Formula	Space group	Functional	Result
Na2InSn	F-43m	GGA-PBEsol	unit-cell volume (16 atoms) 410.7 Å³
HfZr2O6	P-3m1	LDA	unit-cell volume 94.72 Å³; number of atoms in the cell 9
InAl3N3As	P3m1	PET-OMAD-S (machine-learned potential)	unit-cell volume 113.8 Å³; number of formula units Z 1
GdCuO2	P63/mmc	r²SCAN	unit-cell volume 128.0 Å³; number of atoms in the cell 8; volume per atom 16.00 Å³
TiSiO4	P321	r²SCAN	unit-cell volume (Z = 2) 221.5 Å³
Nb	-	SevenNet-l3i5 (machine-learned potential)	unit-cell volume 36.62 Å³; number of atoms in the cell 2
ordered W0.5Mo0.5C	Pmm2	r²SCAN	unit-cell volume 41.68 Å³; number of atoms in the cell 4
MoRu2Zn	Fm-3m	HSE	unit-cell volume 221.5 Å³; number of formula units Z 4; volume per atom 13.84 Å³
MgCd4SSe4	Imm2	SCAN+rVV10	unit-cell volume 542.1 Å³; number of formula units Z 2
GaB2P2Sb	P3m1	r²SCAN	unit-cell volume 99.98 Å³; number of atoms in the cell 6
Ta2O5	Cmmm	MACE-MPA-0+D3(BJ) (machine-learned potential)	unit-cell volume 196.7 Å³; number of atoms in the cell 14
LaIr3Ge2	P6/mmm	r²SCAN+rVV10	unit-cell volume (6 atoms) 105.6 Å³
In4NP2As	Pm	GGA-PBEsol	unit-cell volume (8 atoms) 185.0 Å³
Li5OI3	P4/mmm	GGA-PBE	unit-cell volume (Z = 1) 187.8 Å³; volume per atom 20.87 Å³
Pb2ZrTiO6	Imm2	GGA-PBE	unit-cell volume (20 atoms) 278.2 Å³
AlTaSe3S	C2/m	r²SCAN+D3(BJ)	unit-cell volume (24 atoms) 538.9 Å³
TiTa3N4	P-6m2	GGA-PBEsol	unit-cell volume 82.88 Å³; number of formula units Z 1; volume per atom 10.36 Å³
rhombohedral perovskite BiAlO3	-	SevenNet-0 (machine-learned potential)	unit-cell volume (hexagonal axes, 30 atoms) 340.3 Å³; volume per atom 11.34 Å³
Ga2SnCl8	C2/m	r²SCAN+rVV10	unit-cell volume (22 atoms) 608.1 Å³
TlIn3P4S16	P-4	HSE06+D3	unit-cell volume (Z = 1) 557.3 Å³
CuGa3P2Se2	Fmm2	r²SCAN+rVV10	unit-cell volume (32 atoms) 665.9 Å³
Ge4S3Te	Amm2	PET-MAD-S 1.6 (machine-learned potential)	unit-cell volume 362.2 Å³; number of formula units Z 2
BaSi	Pnma	SevenNet-0 (machine-learned potential)	unit-cell volume (8 atoms) 254.2 Å³
KLiSe	P4/nmm	SCAN	unit-cell volume (Z = 2) 145.4 Å³
Na3Dy2AcTe6	C2/m	r²SCAN+rVV10	unit-cell volume (Z = 2) 785.8 Å³
P2S3	Pmn21	r²SCAN+rVV10	unit-cell volume (10 atoms) 247.6 Å³; volume per atom 24.76 Å³
TiWRh4	F-43m	GGA-PBE	unit-cell volume 366.3 Å³; number of formula units Z 4
InVO3	Pbcm	r²SCAN+U	unit-cell volume 351.8 Å³; number of formula units Z 4
MnTi2GeO6	R3	r²SCAN+U	unit-cell volume (hexagonal axes, 30 atoms) 351.3 Å³
gamma-glycine (C2H5O2N)	-	vdW-DF2	unit-cell volume 246.3 Å³; number of atoms in the cell 30
Na2YBiTe3Se	Pm	HSE	unit-cell volume 246.9 Å³; number of formula units Z 1
CuPt3Al8	Pm-3m	HSE	unit-cell volume 202.9 Å³; number of formula units Z 1